DFT results

When HgBaSe2 [Cmc21, No. 36] is calculated with r²SCAN+rVV10, the M_tot per f.u. is 0.00 Bohr magnetons.
We ran r2SCAN on Pd6HfSc [P63/mmc, No. 194] and found that its net moment is 0.00 μB/formula unit.
We ran r2SCAN on SnPd5As [P4/mmm, No. 123] and found that its total magnetic moment is 0.00 μB/formula unit.
We ran r2SCAN on KSeH [P21/m, No. 11] and found that its total spin moment is 0.00 μB per formula unit.
We ran r2SCAN on Sn2Pt9Mo [P4/mmm, No. 123] and found that its net magnetic moment is 1.51 μB per formula unit.
We ran r2SCAN on ZrHf3O4Se4 [R3, No. 146] and found that its magnetic moment is 0.00 μB/formula unit.
When SrPt2O6 [P-31m] is calculated with r2SCAN, the magnetic moment is 0.00 μB/formula unit.
We ran LDA on Cu2RuBr6 [R-3] (remark: another spin order may be lower) and found that its net magnetic moment is 0.58 μB/formula unit.
When NiCs2F4 [I4/mmm, No. 139] is calculated with r2SCAN, the magnetic moment per formula unit is 0.00 μB.
When EuPt2 [Fd-3m] is calculated with r2SCAN, the total magnetization is 7.03 μB per formula unit.
When Heusler AlHfNi2 [Fm-3m, No. 225] is calculated with HSE06, the magnetic moment is 0.61 μB per formula unit.
We ran r2SCAN on Heusler ScCu2In [Fm-3m] and found that its magnetic moment per formula unit is 0.00 μB.
When Mo12GaGd7O48 [Cm, No. 8] is calculated with r2SCAN (remark: the magnetic order is undecided), the magnetic moment is 7.00 μB/formula unit.
We ran r2SCAN on Sc3NbN4 [P63/mmc] and found that its net magnetic moment is 0.00 μB/formula unit.
When Pd2IrSb [F-43m] is calculated with r2SCAN, the magnetic moment per formula unit is 0.00 μB.
When Zn3LuN3 [P63/mmc, No. 194] is calculated with HSE06, the total spin moment per formula unit is 0.00 μB.